| formula | symmetry | functional | result |
|---|---|---|---|
| rock-salt TiC | Fm-3m | DFT (PBE) | unit cell volume (Z = 4) 81.45 Å³ |
| Rb2In2TeS3 | C2/c | r²SCAN+rVV10 | volume of the conventional unit cell 2061 Å³; number of formula units Z 8 |